Calculated properties

r2SCAN + SOC predicts that p-type conduction in thallium zirconium sulfide (Tl2ZrS3) (P21/m, No. 11) (remark: The undoped crystal's own electrons and holes change the coefficient by 10 μV/K or more up to 10¹⁸ per cm³ at 900 K, and the second set's often at heavier doping and lower temperature too. Those values hang on the gap, and on giving electrons and holes the same relaxation time. r2SCAN usually makes a gap too narrow. HSE06 gives these bands a gap of 1.31 eV) has a thermopower at 600 K for a doping level of 1e+18 cm⁻³ of 511 uV/K, a thermopower at 600 K for a doping level of 1e+19 cm⁻³ of 315 uV/K, a thermopower at 600 K for a doping level of 1e+20 cm⁻³ of 136 uV/K and a thermopower at 600 K for a doping level of 1e+21 cm⁻³ of 43 uV/K.

r2SCAN + SOC gives p-type conduction in vacancy-ordered double perovskite cesium hexaiodotellurate (remark: The undoped crystal's own electrons and holes change the coefficient by 10 μV/K or more up to 10¹⁸ per cm³ at 900 K, and the second set's often at heavier doping and lower temperature too. Those values hang on the gap, and on giving electrons and holes the same relaxation time. r2SCAN usually makes a gap too narrow. HSE06 gives these bands a gap of 1.58 eV) a thermopower at 600 K for a doping level of 1e+18 cm⁻³ of 729 uV/K, a thermopower at 600 K for a doping level of 1e+19 cm⁻³ of 530 uV/K, a thermopower at 600 K for a doping level of 1e+20 cm⁻³ of 333 uV/K and a thermopower at 600 K for a doping level of 1e+21 cm⁻³ of 137 uV/K.

r2SCAN + SOC predicts that p-type conduction in lithium aluminum selenide (LiAlSe2) (Pna21, No. 33) has a thermopower at 600 K for a doping level of 1e+18 cm⁻³ of 655 uV/K, a thermopower at 600 K for a doping level of 1e+19 cm⁻³ of 458 uV/K, a thermopower at 600 K for a doping level of 1e+20 cm⁻³ of 269 uV/K and a thermopower at 600 K for a doping level of 1e+21 cm⁻³ of 113 uV/K.

r2SCAN + SOC predicts that p-type conduction in As2MgO8Zn2 (P21/c, No. 14) has a thermopower at 600 K for a doping level of 1e+18 cm⁻³ of 803 uV/K, a thermopower at 600 K for a doping level of 1e+19 cm⁻³ of 604 uV/K, a thermopower at 600 K for a doping level of 1e+20 cm⁻³ of 406 uV/K and a thermopower at 600 K for a doping level of 1e+21 cm⁻³ of 206 uV/K.

r2SCAN + SOC predicts that p-type conduction in AgBaLaS2Se (Cmcm, No. 63) has a thermopower at 600 K for a doping level of 1e+18 cm⁻³ of 645 uV/K, a thermopower at 600 K for a doping level of 1e+19 cm⁻³ of 448 uV/K, a thermopower at 600 K for a doping level of 1e+20 cm⁻³ of 262 uV/K and a thermopower at 600 K for a doping level of 1e+21 cm⁻³ of 112 uV/K.

HSE06 + SOC gives p-type conduction in AgF10PXe2 (I4/mcm, No. 140) a thermopower at 600 K for a doping level of 1e+18 cm⁻³ of 679 uV/K, a thermopower at 600 K for a doping level of 1e+19 cm⁻³ of 480 uV/K, a thermopower at 600 K for a doping level of 1e+20 cm⁻³ of 282 uV/K and a thermopower at 600 K for a doping level of 1e+21 cm⁻³ of 94 uV/K.

r2SCAN + SOC predicts that free carriers (electrons) in SSe2Zr (P21/m, No. 11) (remark: The undoped crystal's own electrons and holes change the coefficient by 10 μV/K or more up to 10¹⁹ per cm³ at 900 K, and the second set's often at heavier doping and lower temperature too. Those values hang on the gap, and on giving electrons and holes the same relaxation time. r2SCAN usually makes a gap too narrow. HSE06 gives these bands a gap of 1.25 eV) has a thermopower at 600 K for a doping level of 1e+18 cm⁻³ of -622 uV/K, a thermopower at 600 K for a doping level of 1e+19 cm⁻³ of -432 uV/K, a thermopower at 600 K for a doping level of 1e+20 cm⁻³ of -239 uV/K and a thermopower at 600 K for a doping level of 1e+21 cm⁻³ of -94 uV/K.

r2SCAN + SOC gives p-type conduction in AgAl3As2Te2 (P-4m2, No. 115) (remark: The undoped crystal's own electrons and holes change the coefficient by 10 μV/K or more up to 10¹⁸ per cm³ at 900 K, and the second set's often at heavier doping and lower temperature too. Those values hang on the gap, and on giving electrons and holes the same relaxation time. r2SCAN usually makes a gap too narrow. HSE06 gives these bands a gap of 1.46 eV) a thermopower at 600 K for a doping level of 1e+18 cm⁻³ of 715 uV/K, a thermopower at 600 K for a doping level of 1e+19 cm⁻³ of 516 uV/K, a thermopower at 600 K for a doping level of 1e+20 cm⁻³ of 318 uV/K and a thermopower at 600 K for a doping level of 1e+21 cm⁻³ of 118 uV/K.

r2SCAN + SOC predicts that free carriers (electrons) in gold tin fluoride (Au2SnF8) (P-1, No. 2) has a thermopower at 600 K for a doping level of 1e+18 cm⁻³ of -805 uV/K, a thermopower at 600 K for a doping level of 1e+19 cm⁻³ of -606 uV/K, a thermopower at 600 K for a doping level of 1e+20 cm⁻³ of -408 uV/K and a thermopower at 600 K for a doping level of 1e+21 cm⁻³ of -204 uV/K.

r2SCAN + SOC gives electrons in BaSn3O4 (P-62c) a thermopower at 600 K for a doping level of 1e+18 cm⁻³ of -598 uV/K, a thermopower at 600 K for a doping level of 1e+19 cm⁻³ of -404 uV/K, a thermopower at 600 K for a doping level of 1e+20 cm⁻³ of -236 uV/K and a thermopower at 600 K for a doping level of 1e+21 cm⁻³ of -114 uV/K.

r2SCAN + SOC predicts that p-type conduction in Bi2SSe2 (R-3m, No. 166) (remark: The undoped crystal's own electrons and holes change the coefficient by 10 μV/K or more up to 10¹⁸ per cm³ at 300 K, up to 10¹⁹ at 600 K and up to 10²⁰ at 900 K, and the second set's often at heavier doping and lower temperature too. Those values, of which some even have their sign reversed, hang on the gap, and on giving electrons and holes the same relaxation time. r2SCAN usually makes a gap too narrow. HSE06 gives these bands a gap of 0.13 eV) has a thermopower at 600 K for a doping level of 1e+19 cm⁻³ of 191 uV/K, a thermopower at 600 K for a doping level of 1e+20 cm⁻³ of 208 uV/K and a thermopower at 600 K for a doping level of 1e+21 cm⁻³ of 94 uV/K.

r2SCAN + SOC gives free carriers (electrons) in ordered In0.25Al0.75N (Cm, No. 8) a thermopower at 600 K for a doping level of 1e+18 cm⁻³ of -411 uV/K, a thermopower at 600 K for a doping level of 1e+19 cm⁻³ of -220 uV/K and a thermopower at 600 K for a doping level of 1e+20 cm⁻³ of -75 uV/K.

r2SCAN + SOC gives free carriers (electrons) in beta-mercuric sulfide (remark: The undoped crystal's own electrons and holes change the coefficient by 10 μV/K or more up to 10¹⁸ per cm³ at 300 K, up to 10¹⁹ at 600 K and up to 10¹⁹ at 900 K, and the second set's often at heavier doping and lower temperature too. Those values hang on the gap, and on giving electrons and holes the same relaxation time. r2SCAN usually makes a gap too narrow. HSE06 gives these bands a gap of 0.37 eV) a thermopower at 600 K for a doping level of 1e+18 cm⁻³ of -55 uV/K and a thermopower at 600 K for a doping level of 1e+19 cm⁻³ of -78 uV/K.

r2SCAN + SOC predicts that free carriers (electrons) in magnesium beryllium tin phosphide (MgBeSn2P4) (I-4, No. 82) has a thermopower at 600 K for a doping level of 1e+18 cm⁻³ of -585 uV/K, a thermopower at 600 K for a doping level of 1e+19 cm⁻³ of -391 uV/K, a thermopower at 600 K for a doping level of 1e+20 cm⁻³ of -223 uV/K and a thermopower at 600 K for a doping level of 1e+21 cm⁻³ of -108 uV/K.

r2SCAN + SOC predicts that free carriers (electrons) in ordered BiTe0.5S2.5 (Cmcm, No. 63) (remark: The undoped crystal's own electrons and holes change the coefficient by 10 μV/K or more up to 10¹⁹ per cm³ at 600 K and up to 10¹⁹ at 900 K, and the second set's often at heavier doping and lower temperature too. Those values hang on the gap, and on giving electrons and holes the same relaxation time. r2SCAN usually makes a gap too narrow. HSE06 gives these bands a gap of 0.59 eV) has a thermopower at 600 K for a doping level of 1e+18 cm⁻³ of -286 uV/K, a thermopower at 600 K for a doping level of 1e+19 cm⁻³ of -315 uV/K, a thermopower at 600 K for a doping level of 1e+20 cm⁻³ of -143 uV/K and a thermopower at 600 K for a doping level of 1e+21 cm⁻³ of -19 uV/K.

HSE06 + SOC gives p-type conduction in uranyl selenite (UO2(SeO3)) (P21/m, No. 11) a thermopower at 600 K for a doping level of 1e+18 cm⁻³ of 732 uV/K, a thermopower at 600 K for a doping level of 1e+19 cm⁻³ of 534 uV/K, a thermopower at 600 K for a doping level of 1e+20 cm⁻³ of 337 uV/K and a thermopower at 600 K for a doping level of 1e+21 cm⁻³ of 151 uV/K.

r2SCAN + SOC gives free carriers (electrons) in cubic struvite analogue CsMgAsO4·6H2O a thermopower at 600 K for a doping level of 1e+18 cm⁻³ of -498 uV/K, a thermopower at 600 K for a doping level of 1e+19 cm⁻³ of -302 uV/K and a thermopower at 600 K for a doping level of 1e+20 cm⁻³ of -127 uV/K.

HSE06 + SOC gives p-type conduction in zirconium titanium platinum antimonide (ZrTi2Pt4Sb4) (I-42m, No. 121) a thermopower at 600 K for a doping level of 1e+18 cm⁻³ of 714 uV/K, a thermopower at 600 K for a doping level of 1e+19 cm⁻³ of 516 uV/K, a thermopower at 600 K for a doping level of 1e+20 cm⁻³ of 322 uV/K and a thermopower at 600 K for a doping level of 1e+21 cm⁻³ of 148 uV/K.

r2SCAN + SOC predicts that electrons in P2S7 (P21/c) has a thermopower at 600 K for a doping level of 1e+18 cm⁻³ of -679 uV/K, a thermopower at 600 K for a doping level of 1e+19 cm⁻³ of -481 uV/K, a thermopower at 600 K for a doping level of 1e+20 cm⁻³ of -284 uV/K and a thermopower at 600 K for a doping level of 1e+21 cm⁻³ of -97 uV/K.

r2SCAN + SOC predicts that free carriers (electrons) in barium silver scandium sulfide (BaAgScS3) (P21/m, No. 11) (remark: The undoped crystal's own electrons and holes change the coefficient by 10 μV/K or more up to 10¹⁸ per cm³ at 900 K, and the second set's often at heavier doping and lower temperature too. Those values hang on the gap, and on giving electrons and holes the same relaxation time. r2SCAN usually makes a gap too narrow. HSE06 gives these bands a gap of 1.66 eV) has a thermopower at 600 K for a doping level of 1e+18 cm⁻³ of -546 uV/K, a thermopower at 600 K for a doping level of 1e+19 cm⁻³ of -349 uV/K, a thermopower at 600 K for a doping level of 1e+20 cm⁻³ of -164 uV/K and a thermopower at 600 K for a doping level of 1e+21 cm⁻³ of -41 uV/K.

HSE06 + SOC predicts that p-type conduction in thallium lead chromium oxide (Tl2PbCr2O8) (R-3m, No. 166) has a thermopower at 600 K for a doping level of 1e+18 cm⁻³ of 775 uV/K, a thermopower at 600 K for a doping level of 1e+19 cm⁻³ of 577 uV/K, a thermopower at 600 K for a doping level of 1e+20 cm⁻³ of 379 uV/K and a thermopower at 600 K for a doping level of 1e+21 cm⁻³ of 182 uV/K.

r2SCAN + SOC gives free carriers (electrons) in AgIn3P2Se2 (P-4m2, No. 115) (remark: The undoped crystal's own electrons and holes change the coefficient by 10 μV/K or more up to 10¹⁸ per cm³ at 900 K, and the second set's often at heavier doping and lower temperature too. Those values hang on the gap, and on giving electrons and holes the same relaxation time. r2SCAN usually makes a gap too narrow. HSE06 gives these bands a gap of 0.92 eV) a thermopower at 600 K for a doping level of 1e+18 cm⁻³ of -253 uV/K and a thermopower at 600 K for a doping level of 1e+19 cm⁻³ of -107 uV/K.

r2SCAN + SOC predicts that electrons in Ba2SrWO6 (C2/m) has a thermopower at 600 K for a doping level of 1e+18 cm⁻³ of -664 uV/K, a thermopower at 600 K for a doping level of 1e+19 cm⁻³ of -466 uV/K, a thermopower at 600 K for a doping level of 1e+20 cm⁻³ of -277 uV/K and a thermopower at 600 K for a doping level of 1e+21 cm⁻³ of -117 uV/K.

HSE06 + SOC predicts that free carriers (electrons) in BaO6Se2Sr (R-3, No. 148) has a thermopower at 600 K for a doping level of 1e+18 cm⁻³ of -777 uV/K, a thermopower at 600 K for a doping level of 1e+19 cm⁻³ of -579 uV/K, a thermopower at 600 K for a doping level of 1e+20 cm⁻³ of -380 uV/K and a thermopower at 600 K for a doping level of 1e+21 cm⁻³ of -181 uV/K.

r2SCAN + SOC gives electrons in ZnWN2 (P63/mmc) (remark: The undoped crystal's own electrons and holes change the coefficient by 10 μV/K or more up to 10¹⁸ per cm³ at 600 K and up to 10¹⁹ at 900 K, and the second set's often at heavier doping and lower temperature too. Those values hang on the gap, and on giving electrons and holes the same relaxation time. r2SCAN usually makes a gap too narrow. HSE06 gives these bands a gap of 0.95 eV) a thermopower at 600 K for a doping level of 1e+18 cm⁻³ of -413 uV/K, a thermopower at 600 K for a doping level of 1e+19 cm⁻³ of -443 uV/K, a thermopower at 600 K for a doping level of 1e+20 cm⁻³ of -255 uV/K and a thermopower at 600 K for a doping level of 1e+21 cm⁻³ of -96 uV/K.

HSE06 + SOC gives free carriers (electrons) in zirconium iron palladium antimonide (Zr2FePdSb2) (I-42d, No. 122) a thermopower at 600 K for a doping level of 1e+18 cm⁻³ of -626 uV/K, a thermopower at 600 K for a doping level of 1e+19 cm⁻³ of -428 uV/K, a thermopower at 600 K for a doping level of 1e+20 cm⁻³ of -238 uV/K and a thermopower at 600 K for a doping level of 1e+21 cm⁻³ of -95 uV/K.

HSE06 + SOC gives free carriers (electrons) in barium zirconium titanium oxide (Ba4ZrTi3O12) (I4mm, No. 107) a thermopower at 600 K for a doping level of 1e+18 cm⁻³ of -610 uV/K, a thermopower at 600 K for a doping level of 1e+19 cm⁻³ of -413 uV/K, a thermopower at 600 K for a doping level of 1e+20 cm⁻³ of -227 uV/K and a thermopower at 600 K for a doping level of 1e+21 cm⁻³ of -104 uV/K.

r2SCAN + SOC gives p-type conduction in copper indium gallium sulfide (Cu2InGaS4) (I-42m, No. 121) (remark: The undoped crystal's own electrons and holes change the coefficient by 10 μV/K or more up to 10¹⁸ per cm³ at 600 K and up to 10¹⁹ at 900 K, and the second set's often at heavier doping and lower temperature too. Those values, of which some even have their sign reversed, hang on the gap, and on giving electrons and holes the same relaxation time. r2SCAN usually makes a gap too narrow. HSE06 gives these bands a gap of 1.42 eV) a thermopower at 600 K for a doping level of 1e+18 cm⁻³ of 601 uV/K, a thermopower at 600 K for a doping level of 1e+19 cm⁻³ of 489 uV/K, a thermopower at 600 K for a doping level of 1e+20 cm⁻³ of 298 uV/K and a thermopower at 600 K for a doping level of 1e+21 cm⁻³ of 137 uV/K.

r2SCAN + SOC predicts that holes in SrPtO3 (Cmcm) (remark: The undoped crystal's own electrons and holes change the coefficient by 10 μV/K or more up to 10¹⁸ per cm³ at 900 K, and the second set's often at heavier doping and lower temperature too. Those values hang on the gap, and on giving electrons and holes the same relaxation time. r2SCAN usually makes a gap too narrow. HSE06 gives these bands a gap of 2.86 eV) has a thermopower at 600 K for a doping level of 1e+18 cm⁻³ of 819 uV/K, a thermopower at 600 K for a doping level of 1e+19 cm⁻³ of 620 uV/K, a thermopower at 600 K for a doping level of 1e+20 cm⁻³ of 422 uV/K and a thermopower at 600 K for a doping level of 1e+21 cm⁻³ of 223 uV/K.

r2SCAN + SOC predicts that free carriers (electrons) in beta-silver metavanadate (Cm, No. 8) has a thermopower at 600 K for a doping level of 1e+18 cm⁻³ of -783 uV/K, a thermopower at 600 K for a doping level of 1e+19 cm⁻³ of -585 uV/K, a thermopower at 600 K for a doping level of 1e+20 cm⁻³ of -387 uV/K and a thermopower at 600 K for a doping level of 1e+21 cm⁻³ of -195 uV/K.

HSE06 + SOC predicts that free carriers (electrons) in elpasolite cesium lithium yttrium chloride has a thermopower at 600 K for a doping level of 1e+18 cm⁻³ of -739 uV/K, a thermopower at 600 K for a doping level of 1e+19 cm⁻³ of -540 uV/K, a thermopower at 600 K for a doping level of 1e+20 cm⁻³ of -344 uV/K and a thermopower at 600 K for a doping level of 1e+21 cm⁻³ of -162 uV/K.

HSE06 + SOC predicts that free carriers (electrons) in ordered Ga0.5Al0.5N (P3m1, No. 156) has a thermopower at 600 K for a doping level of 1e+18 cm⁻³ of -408 uV/K, a thermopower at 600 K for a doping level of 1e+19 cm⁻³ of -217 uV/K and a thermopower at 600 K for a doping level of 1e+20 cm⁻³ of -72 uV/K.